Calculated properties

When Y2NiAuC [P4/mmm] is calculated with DFT-r2SCAN, the ρλ along the worst axis is 16.4 ×10⁻¹⁶ Ω m².

We ran r²SCAN+SOC on Cu2(CH4N2S)(CN)2 [P21] and found that its electronic band gap at the r2SCAN+SOC level is 2.08 eV.

We ran DFT-r2SCAN on Nd3Si2O8Cl [Pnma, #62] (at 600 kelvin) and found that its median heat-carrier MFP is 16 nm, its median phonon group velocity (heat-carrying modes) is 2.8 km s⁻¹ and its median heat-carrier lifetime is 4.7 ps.

When a (0001)-oriented Nb2CAs MAX phase surface (terminated by a half layer of As over Nb) is calculated with DFT-r2SCAN, the mean of the two principal surface stresses (tension positive) is 4.8 N/m.

When electrons in AlVO4 [P-1] is calculated with HSE06+SOC (remark: The electrons are so heavy that they may hop rather than move in bands, which the calculation assumes), the Seebeck coefficient α for a doping density of 1e+18/cm³ at 900 K is -878 μV K⁻¹, the Seebeck coefficient α for a doping density of 1e+19/cm³ at 900 K is -679 μV K⁻¹, the Seebeck coefficient α for a doping density of 1e+20/cm³ at 900 K is -481 μV K⁻¹ and the Seebeck coefficient α for a doping density of 1e+21/cm³ at 900 K is -282 μV K⁻¹.

When AlAuTi [Immm, #71] is calculated with DFT-PBEsol, the mean density of states in a window of roughly ±0.2 eV centred on EF is 0.855 states/eV per atom and the total energy with respect to the F-43m structure is -55.29 meV atom⁻¹.

We ran DFT-PBEsol on a neutral Fe-on-B antisite (site 1 of 3) in HfFeB4 [Cmmm] (24-atom cell) and found that its mean density of states in a window of roughly ±0.4 eV centred on EF is 0.439 states/eV per atom.

When the lithium interstitial in thortveitite-type Mg2P2O7 (optimal growth conditions for forming the defect) is calculated with r²SCAN with HSE06 band edges (remark: further charges may be stable), the defect formation energy at mid-gap is 1.62 eV.

When C4H20Cl4CoN2O4 [P-1, #2] is calculated with r²SCAN+U+rVV10, the VBM offset between the two spin channels is 0.02 eV and the CBM offset between the two spin channels is 1.45 eV.

We ran DFT-r2SCAN on NpLi2N2 [P-3m1, #164] and found that its bulk-to-shear modulus ratio is 1.57, its longitudinal acoustic velocity is 5.33 km s⁻¹, its shear wave velocity is 3.13 km s⁻¹, its mean sound velocity vm is 3.47 km s⁻¹, its Debye characteristic temperature is 455 K and its minimum lattice thermal conductivity is 1.3 W m-1 K-1.

When ordered LaPt2Sn1.5Ge0.5 [P-4m2, #115] is calculated with DFT-r2SCAN, the CIELAB lightness is 75, the colour parameter a* is -1, the CIELAB b* is 12 and the CIELAB chroma C* is 12.

When cubic ScAl3(110)/tetragonal AgInS2(110) is calculated with r²SCAN+rVV10 (remark: this method failed a lab check: work of separation), the work of separation per unit area is 1.72 J/m^2.

When wurtzite ZnO is calculated with DFT-r2SCAN, the r2SCAN phonon thermal conductivity in the a direction at 300 K from Boltzmann transport theory is 46.57 W m-1 K-1, the BTE-calculated b-direction phonon thermal conductivity κph at 300 K in r2SCAN is 46.57 W m-1 K-1, the r2SCAN BTE lattice thermal conductivity along c at 300 K is 53.28 W m-1 K-1, the phonon mean free path at 50% cumulative lattice thermal conductivity at 300 K (BTE, r2SCAN) is 120.3 nm, the average LTC at 300 K excluding isotope scattering, from r2SCAN Boltzmann transport calculations is 54.10 W m-1 K-1 and the four-phonon scattering fraction for heat-carrying modes at 300 K from the Boltzmann transport equation with r2SCAN is 14.2 %. Measurements on ZnO (P63mc) find a thermal conductivity of 60 W/(m K) (wurtzite, in the basal plane) and a thermal conductivity of 54 W/(m K) (single crystal, along c, 300 K).

We ran rSCAN on GaAu2Mn [Fm-3m, #225] (using the MnRh2Ga cell parameters) and found that its net magnetization is 1.0 Bohr magnetons per atom.

When PrRb2Cl5 [Pnma, #62] is calculated with r²SCAN and r²SCAN+rVV10, the static k value is 6.

We ran rVV10 on ordered Sr0.5Ca0.5ScAsO [Pm, #6] (using the SrCaSc2P2O2 cell parameters) (remark: doubtful: the gap is so narrow that the bands may be crossed or inverted) and found that its theoretical bandgap energy is 0.1 eV.

We ran PET-OMat-S (machine-learned potential) on CaCdYZn [P4mm] and found that its K0 is 42 GPa.

When YbFCl [P4/nmm, #129] (under an applied pressure of 6 GPa) is calculated with DFT-HSE06 (remark: doubtful: two programs disagree under PBEsol), the V/N is 15 Å³/atom.

When AlB2-type ZrB2 is calculated with r²SCAN+D3, the lattice constant a is 3.156 Å and the lattice parameter c is 3.534 Å. In experiments on it, a = 3.17 Å (AlB2 type).

When Fe3LaCa2O8 [Pmc2_1, #26] is calculated with DFT-HSE06, the theoretical bandgap energy is 3.5 eV.

We ran r²SCAN+rVV10 on Ta2Se [P4/nmm] and found that its E_exf is 34.3 meV Å⁻².

We ran DFT-HSE06 on Li on Zn's site next to a vacancy of Ga in InGaZnO4 [P2/m] (an ordered alloy) (remark: the host may rearrange around Li_Zn–v_Ga(+1); Li_Zn–v_Ga can rearrange into a lower defect; the host may rearrange around v_Ga(0); v_Ga can rearrange into a lower defect) and found that its Eb (positive if bound) for (Li(Zn)–V(Ga))^1+ from Li(Zn)^1+ + V(Ga)^0 is 2.19 eV.

When NaTaSe2 [P63/mmc] (temperature: 300, bands: hse06, carriers: holes, doping: 19) is calculated with phonons at Γ and the response to a field (r²SCAN), the static dielectric constant εs (AMSET input) is 12.7 and the effective polar optical phonon energy ħω_po is 28 meV.

When interstitial Mg in Mg5CdS6 [C2/m] is calculated with r²SCAN with HSE06 band edges (remark: further charges may be stable), the unpaired-electron count n_unp at a net charge of +2 is 0.00 and the unpaired-electron count n_unp at a net charge of +1 is 1.

We ran r²SCAN+rVV10 on Ag2ZnSnTe3S [Cm] and found that its partial DOS of Ag 4d states at EF per eV and Ag atom is 0.003, its partial DOS of Zn 3d states at EF per eV and Zn atom is 0.00, its partial DOS of Sn 5s states at EF per eV and Sn atom is 0.001, its partial DOS of Sn 5p states at EF per eV and Sn atom is 0.00, its partial DOS of Te 5s states at EF per eV and Te atom is 0.00 and its partial DOS of Te 5p states at EF per eV and Te atom is 0.012.

We ran DFT-r2SCAN on YbEuH2Br2 [P4mm, #99] and found that its 4f-projected electron count per Yb site in the occupied bands is 13.9, its Yb 4f-band center vs. VBM (occupied states) is -0.07 eV, its 1s-projected electron count per H site in the occupied bands is 1.2, its H 1s-band center vs. VBM (occupied states) is -4.81 eV, its 4p-projected electron count per Br site in the occupied bands is 5.3 and its Br 4p-band center vs. VBM (occupied states) is -5.48 eV.

When Y8P3S4 [C2/m] is calculated with DFT-r2SCAN, the first-neighbor distance r(Y–P) is 2.75 Å and the first-neighbor distance r(Y–S) is 2.75 Å.

When ZnNi2Mg2 [Immm, #71] is calculated with DFT-r2SCAN, the unscreened free-carrier plasma energy ħω_p is 5.67 eV, the minimum unscreened ħω_p over polarizations is 5.00 eV, the lowest plasmon energy is 11.86 eV, the −ε′/ε″ (633 nm) is 0.39, the solar-weighted absorptance of an optically thick sample is 36 % and the visible transmittance T_vis at a film thickness of 10 nm is 28 %.

We ran revTPSS on TiSrSb [I4/mmm, #139] and found that its theoretical bandgap energy is 0.0 eV.

We ran r²SCAN+SOC on SnRbH [P2_1/m, #11] and found that its spin-orbit-induced spin splitting in the valence band is 0.00 meV, its spin-splitting coefficient αVB is 0.00 eV Å, its spin splitting of the conduction band is 0.00 meV and its linear spin-splitting coefficient of the conduction band is 0.00 eV Å.

When Cu2PdMg3Y3 [P-62m, #189] is calculated with DFT-r2SCAN, the energy below which phonons contribute half of the electrical resistivity at 77 K is 11 meV.

When Mg2CaNAs [P4/mmm, #123] is calculated with r²SCAN+D3(BJ), the theoretical minimum direct energy gap is 0.509 eV.